DFT results

We ran r2SCAN+rVV10 on MgCN$_{2}$ [R$\bar{3}$m, #166] and found that its volume of the unit cell (hexagonal axes) is 129.1 Å³ and its number of formula units Z is 3.
When Fe$_{4}$Co$_{11}$Cu [P$\bar{4}$3m, #215] is calculated with r²SCAN, the volume of the unit cell (Z = 1) is 179.7 Å³.
We ran GGA-PBEsol on Mg$_{2}$Ir$_{2}$Si [Immm, #71] and found that its volume of the unit cell (Z = 2) is 164.6 Å³.
We ran r2SCAN+rVV10 on SrPtAuBi$_{2}$ [P2$_{1}$/m, #11] and found that its volume of the unit cell is 262.1 Å³ and its number of atoms in the cell is 10.
We ran rev-vdW-DF2 on SnBi4Te7 [P-3m1] and found that its volume of the unit cell (Z = 1) is 411.6 Å³.
We ran r²SCAN on Li$_{3}$CdSbO$_{5}$ [P$\bar{1}$, #2] and found that its volume of the unit cell is 208.0 Å³ and its number of formula units Z is 2.
When Lu$_{2}$VO$_{4}$(AsO$_{4}$) [I$\bar{4}$m2, #119] is calculated with r2SCAN+rVV10, the volume of the unit cell (Z = 2) is 301.2 Å³.
When CuAl [P$\bar{6}$m2, #187] is calculated with r²SCAN, the volume of the unit cell is 26.60 Å³ and the number of atoms in the cell is 2.
We ran r2SCAN+rVV10 on TlZnS$_{2}$ [P$\bar{3}$m1, #164] and found that its volume of the unit cell (Z = 2) is 178.7 Å³.
When Ba$_{7}$Sr$_{5}$Mo$_{4}$N$_{16}$ [P2$_{1}$, #4] is calculated with HSE, the volume of the unit cell is 1274 Å³ and the number of atoms in the cell is 64.
We ran GGA-PBE on YZrPd2 [Fm-3m] and found that its volume of the unit cell is 323.4 Å³, its number of formula units Z is 4 and its volume per atom is 20.21 Å³.
When Mg$_{2}$Zn$_{3}$O$_{5}$ [I4/mmm, #139] is calculated with MACE-MPA-0 (machine-learned potential), the volume of the unit cell is 200.0 Å³, the number of atoms in the cell is 20 and the volume per atom is 9.998 Å³.
When LaScB$_{2}$S$_{6}$ [R$\bar{3}$, #148] is calculated with GGA-PBEsol, the volume of the unit cell (hexagonal axes) is 643.4 Å³ and the number of formula units Z is 3.
When Y$_{2}$MgPdO$_{5}$ [P2$_{1}$/m, #11] is calculated with r²SCAN, the volume of the unit cell (Z = 2) is 223.0 Å³.
When HgZr(BO$_{3}$)$_{2}$ [R$\bar{3}$, #148] is calculated with r²SCAN, the volume of the unit cell (hexagonal axes) is 340.5 Å³ and the number of formula units Z is 3.
When Sr$_{2}$PtCu [R3m, #160] is calculated with optB88-vdW, the volume of the unit cell (hexagonal axes, Z = 3) is 373.3 Å³.
We ran DFT-LDA on Sr$_{4}$Te$_{3}$Se [Pm$\bar{3}$m, #221] and found that its volume of the unit cell is 266.5 Å³ and its number of atoms in the cell is 8.
When hexagonal C40 TiSi$_{2}$ is calculated with GGA-PBEsol, the volume of the unit cell (9 atoms) is 124.4 Å³.
When GaAlBSb3 [Imm2] is calculated with HISS, the volume of the unit cell is 296.8 Å³ and the number of formula units Z is 2.
When YSc$_{3}$In$_{2}$N$_{6}$ [P3m1, #156] is calculated with GGA-PBEsol, the volume of the unit cell (Z = 1) is 145.5 Å³.
When MgMoO$_{4}$ [C2/c, #15] is calculated with PET-MAD-S 1.6+D3(BJ) (machine-learned potential), the volume of the unit cell is 278.0 Å³ and the number of formula units Z is 4.
When SiTe [Cmc21] is calculated with r2SCAN+rVV10, the volume of the unit cell is 229.4 Å³, the number of formula units Z is 4 and the volume per atom is 28.67 Å³.
When CrS$_{6}$F$_{2}$ [C2/m, #12] is calculated with r2SCAN+rVV10, the volume of the unit cell (18 atoms) is 333.4 Å³.
When TaWC$_{2}$ [Pmm2, #25] is calculated with WC, the volume of the unit cell (4 atoms) is 43.51 Å³.